## La2MgZnTe5 (No. 36), N-on-Te substitution (N_Te), at (0, 0.29, 0.02), Wyckoff 4a
r²SCAN+rVV10 with HSE06 band edges results
remark: further charges may be stable
charge-state transition level (−/+) referenced to the VBM: 0.07 eV
charge-state transition level (−/+) under the CBM: 1.31 eV

## amorphous Al2O3, interstitial Al, mean over sites
DFT (r2SCAN) results
remark: the same calculation in HSE06 failed its lab check; a learned potential made the glass
charge-state transition level (2+/3+) referenced to the VBM: 2.82 eV
charge-state transition level (+/2+) referenced to the VBM: 2.59 eV
charge-state transition level (+/3+) referenced to the VBM: 2.71 eV

## Cu6Zn3Sn3Se4S8 (No. 8), Cu monovacancy (V_Cu), site multiplicity 4, Wyckoff letter b, coordinates 0.16, 0.25, 0.33
hybrid DFT (HSE06) results
charge-state transition level (−/0) referenced to the VBM: 0.05 eV
charge-state transition level (−/0) under the CBM: 0.88 eV

## LaV2O6(IO3) (No. 57), interstitial La (La_i)
r²SCAN with HSE06 band edges results
remark: further charges may be stable
charge-state transition level (2+/3+) referenced to the VBM: 2.45 eV
charge-state transition level (2+/3+) under the CBM: 1.51 eV